First-principles data

r2SCAN+U gives a disordered solid solution of FexSc1−xF3 (x = 0.5) (R-3c) an average nearest-neighbor distance d(Fe–F) of 1.94 Å and an average nearest-neighbor distance d(Sc–F) of 2.01 Å.
r²SCAN predicts that a disordered solid solution of ScxHf1−xAl3 (x = 0.5) (Pm-3m) has an average nearest-neighbor distance d(Sc–Al) of 2.88 Å and an average nearest-neighbor distance d(Hf–Al) of 2.88 Å.
r²SCAN predicts that a disordered solid solution of Bi12Ti0.667Sn0.333O20 (I23) has an average nearest-neighbor distance d(Ti–O) of 1.83 Å and an average nearest-neighbor distance d(Sn–O) of 1.96 Å.
r²SCAN gives a disordered solid solution of Ag1.5Cu1.5PS4 (Pmn21) an average nearest-neighbor distance d(Ag–S) of 2.53 Å and an average nearest-neighbor distance d(Cu–S) of 2.32 Å.
r²SCAN predicts that a disordered solid solution of LuBiRu2O7 (Fd-3m) has an average nearest-neighbor distance d(Lu–O) of 2.36 Å and an average nearest-neighbor distance d(Bi–O) of 2.46 Å.
r²SCAN gives a disordered solid solution of CoAl1−xZrx (x = 0.767) (Pm-3m) an average nearest-neighbor distance d(Co–Al) of 2.69 Å and an average nearest-neighbor distance d(Co–Zr) of 2.72 Å.
r²SCAN predicts that a disordered solid solution of RhAl1−xInx (x = 0.767) (Pm-3m) has an average nearest-neighbor distance d(Rh–Al) of 2.67 Å and an average nearest-neighbor distance d(Rh–In) of 2.76 Å.
r2SCAN+rVV10 predicts that a random alloy of Bi4Te1.5Se1.5 (R-3m) (remark: HSE06's gap comes out narrower than the semilocal one, so one of them is wrong) has an average nearest-neighbor distance d(Bi–Te) of 3.14 Å and an average nearest-neighbor distance d(Bi–Se) of 3.01 Å.
r²SCAN gives a disordered solid solution of RuAl1−xHfx (x = 0.5) (Pm-3m) an average nearest-neighbor distance d(Ru–Al) of 2.67 Å and an average nearest-neighbor distance d(Ru–Hf) of 2.72 Å.
r²SCAN gives a disordered solid solution of Al2.5Ru1.5C3 (R-3m) an average nearest-neighbor distance d(Al–C) of 2.07 Å and an average nearest-neighbor distance d(Ru–C) of 2.12 Å.
r²SCAN gives a disordered solid solution of TixCe1−xO2 (x = 0.925) (Pbca) an average nearest-neighbor distance d(Ti–O) of 1.97 Å and an average nearest-neighbor distance d(Ce–O) of 2.20 Å.
r2SCAN+U gives a disordered solid solution of Sr3V1.25Ti0.75O7 (I4/mmm) an average nearest-neighbor distance d(V–O) of 1.94 Å and an average nearest-neighbor distance d(Ti–O) of 1.96 Å.
r2SCAN+rVV10 predicts that a disordered solid solution of WxHf1−xSe2 (x = 0.85) (P63/mmc) has an average nearest-neighbor distance d(W–Se) of 2.54 Å and an average nearest-neighbor distance d(Hf–Se) of 2.63 Å.